Computed values

crystal	space group	method	result
Cr<sub>2</sub>MgSe<sub>6</sub>Sn	R3, No. 146	r2SCAN meta-GGA	minimum chromium–selenium bond distance d<sub>min</sub> 2.53 Å; minimum magnesium–selenium bond distance d<sub>min</sub> 2.63 Å; minimum tin–selenium bond distance d<sub>min</sub> 2.67 Å
BrF<sub>2</sub>Tl	C2/m, No. 12	r2SCAN+rVV10	minimum thallium–fluorine bond distance d<sub>min</sub> 2.20 Å; minimum thallium–bromine bond distance d<sub>min</sub> 2.68 Å
PaSbTe	P4/nmm, No. 129	r2SCAN+rVV10	nearest-neighbour Sb–Sb distance 3.07 Å; minimum protactinium–tellurium bond distance d<sub>min</sub> 3.22 Å
PdSn<sub>2</sub>Sr	Cmcm, No. 63	r2SCAN meta-GGA	minimum palladium–tin bond distance d<sub>min</sub> 2.78 Å; minimum strontium–palladium bond distance d<sub>min</sub> 3.26 Å
Zr4AuGaN2	P-6m2	r2SCAN meta-GGA	minimum zirconium–nitrogen bond distance d<sub>min</sub> 2.27 Å; minimum zirconium–gallium bond distance d<sub>min</sub> 2.92 Å; minimum zirconium–gold bond distance d<sub>min</sub> 2.94 Å
NaSe<sub>2</sub>Yb	P6<sub>3</sub>/mmc, No. 194	r2SCAN+rVV10	minimum ytterbium–selenium bond distance d<sub>min</sub> 2.83 Å; minimum sodium–selenium bond distance d<sub>min</sub> 3.02 Å
Cl<sub>5</sub>KNp	C2/c, No. 15	r2SCAN+U	minimum neptunium–chlorine bond distance d<sub>min</sub> 2.55 Å; minimum potassium–chlorine bond distance d<sub>min</sub> 3.14 Å
AgLaO	P4/nmm, No. 129	r2SCAN meta-GGA	minimum lanthanum–oxygen bond distance d<sub>min</sub> 2.37 Å; nearest-neighbour Ag–Ag distance 3.04 Å
La<sub>2</sub>Se<sub>5</sub>U	Pnma, No. 62	r2SCAN+rVV10	minimum uranium–selenium bond distance d<sub>min</sub> 2.81 Å; minimum lanthanum–selenium bond distance d<sub>min</sub> 3.08 Å
PuS<sub>6</sub>Sc<sub>3</sub>Y<sub>2</sub>	C2/m, No. 12	r2SCAN meta-GGA	minimum scandium–sulfur bond distance d<sub>min</sub> 2.60 Å; minimum yttrium–sulfur bond distance d<sub>min</sub> 2.72 Å; minimum plutonium–sulfur bond distance d<sub>min</sub> 2.78 Å
CuSbTh	P-6m2, No. 187	r2SCAN meta-GGA	minimum copper–antimony bond distance d<sub>min</sub> 2.51 Å; minimum thorium–copper bond distance d<sub>min</sub> 3.30 Å
Tl3Ce2NpSe6	C2/m	r2SCAN+rVV10	minimum neptunium–selenium bond distance d<sub>min</sub> 2.94 Å; minimum cerium–selenium bond distance d<sub>min</sub> 2.98 Å; minimum thallium–selenium bond distance d<sub>min</sub> 3.31 Å
As<sub>4</sub>K<sub>7</sub>Ta	Pmn2<sub>1</sub>, No. 31	r2SCAN+rVV10	minimum tantalum–arsenic bond distance d<sub>min</sub> 2.48 Å; minimum potassium–arsenic bond distance d<sub>min</sub> 3.14 Å; nearest-neighbour K–K distance 3.22 Å
Ga<sub>8</sub>IrZr<sub>2</sub>	P4/mmm, No. 123	r2SCAN meta-GGA	minimum iridium–gallium bond distance d<sub>min</sub> 2.51 Å; nearest-neighbour Ga–Ga distance 2.75 Å; minimum zirconium–gallium bond distance d<sub>min</sub> 2.88 Å
HInO<sub>4</sub>Se	P-1, No. 2	r2SCAN meta-GGA	minimum hydrogen–oxygen bond distance d<sub>min</sub> 0.97 Å; minimum selenium–oxygen bond distance d<sub>min</sub> 1.67 Å; minimum indium–oxygen bond distance d<sub>min</sub> 2.09 Å
Pd<sub>2</sub>RhSi	Fmmm, No. 69	r2SCAN meta-GGA	minimum rhodium–silicon bond distance d<sub>min</sub> 2.35 Å; minimum palladium–silicon bond distance d<sub>min</sub> 2.42 Å
AlLa<sub>4</sub>	I4/m, No. 87	r2SCAN meta-GGA	nearest-neighbour La–La distance 3.32 Å; minimum lanthanum–aluminum bond distance d<sub>min</sub> 3.48 Å
BaTcO4Cl	C2/m	r2SCAN meta-GGA	minimum technetium–oxygen bond distance d<sub>min</sub> 1.70 Å; minimum barium–oxygen bond distance d<sub>min</sub> 2.74 Å; minimum barium–chlorine bond distance d<sub>min</sub> 2.99 Å
Ca<sub>3</sub>Hf<sub>4</sub>O<sub>12</sub>Sr	Pm, No. 6	r2SCAN meta-GGA	minimum hafnium–oxygen bond distance d<sub>min</sub> 2.07 Å; minimum calcium–oxygen bond distance d<sub>min</sub> 2.34 Å; minimum strontium–oxygen bond distance d<sub>min</sub> 2.46 Å
C15H14CuIN6O2	P-1	r2SCAN+rVV10	minimum carbon–hydrogen bond distance d<sub>min</sub> 1.08 Å; nearest-neighbour N–N distance 1.31 Å; minimum oxygen–nitrogen bond distance d<sub>min</sub> 1.35 Å; minimum carbon–nitrogen bond distance d<sub>min</sub> 1.36 Å; minimum copper–nitrogen bond distance d<sub>min</sub> 2.00 Å; minimum copper–iodine bond distance d<sub>min</sub> 2.63 Å
La<sub>2</sub>Pt<sub>3</sub>Si<sub>4</sub>Ta	P-4m2, No. 115	r2SCAN meta-GGA	minimum platinum–silicon bond distance d<sub>min</sub> 2.44 Å; minimum tantalum–silicon bond distance d<sub>min</sub> 2.58 Å; minimum lanthanum–silicon bond distance d<sub>min</sub> 3.24 Å
Tl2SrPuSe4	P2/m	r2SCAN+rVV10	minimum plutonium–selenium bond distance d<sub>min</sub> 2.80 Å; minimum strontium–selenium bond distance d<sub>min</sub> 3.06 Å; minimum thallium–selenium bond distance d<sub>min</sub> 3.20 Å
CoMgY<sub>3</sub>	P-1, No. 2	r2SCAN meta-GGA	nearest-neighbour Co–Co distance 2.30 Å; minimum yttrium–cobalt bond distance d<sub>min</sub> 2.71 Å; nearest-neighbour Mg–Mg distance 2.91 Å
CuFeNa<sub>2</sub>O<sub>4</sub>	P2/m, No. 10	r2SCAN+U	minimum copper–oxygen bond distance d<sub>min</sub> 2.03 Å; minimum iron–oxygen bond distance d<sub>min</sub> 2.04 Å; minimum sodium–oxygen bond distance d<sub>min</sub> 2.33 Å